First-principles data

r2SCAN gives Ca2YAg3 in Cmmm a CIE L* of 78, a redness (a*) of -9, a b* coordinate in CIELAB colour space of 13 and a colour coordinate C* (CIELAB) of 16. PBEsol+DMFT predicts that SbFeO2F2 in C2/c has a largest local d moment surviving at long times in the paramagnet of 4.787 μ_B and a maximum instantaneous local moment of a d shell of 4.807 μ_B. r2SCAN predicts that Y2CuGe4 in Amm2 has a spectral width of the indefinite-permittivity range of 0.00 eV and an average imaginary part of the interband relative permittivity (800–2500 nm) of 33. r2SCAN predicts that LaCoSi2 in Cmcm has a DOS within ~0.2 eV of E_F of 0.479 states/eV per atom, a spin polarization around the Fermi energy of 13.20 % and a largest on-site spin moment of 0.822 μ_B.